Computed values

CoNiSi4 [P4/mmm]; PET-MAD-S 1.6 (machine-learned potential); unit cell volume (Z = 1): 75.88 Å³
HgCd<sub>3</sub>S<sub>4</sub> [R3m]; AM05; conventional cell volume (hexagonal axes): 596.5 Å³; number of formula units Z: 3
Ni<sub>3</sub>Co<sub>3</sub>Mo<sub>2</sub> [P-6m2]; PET-OMat-S (machine-learned potential); conventional cell volume (8 atoms): 92.91 Å³
BaNaAs [P6<sub>3</sub>/mmc]; HSE06 hybrid DFT; volume of the unit cell: 185.1 Å³; number of atoms in the cell: 6
Nb<sub>3</sub>TaC<sub>2</sub>Sb<sub>2</sub> [P3m1]; GGA-PBEsol; unit cell volume (8 atoms): 124.0 Å³
MgTiCl6 [R-3]; HSE06 hybrid DFT; cell volume (hexagonal axes, 24 atoms): 555.7 Å³
AgCu<sub>7</sub> [P-6m2]; EAM (force field); unit cell volume: 100.8 Å³; number of formula units Z: 1
Lu2YAlO6 [R-3]; SevenNet-0 (machine-learned potential); unit cell volume (hexagonal axes): 379.4 Å³; number of atoms in the cell: 30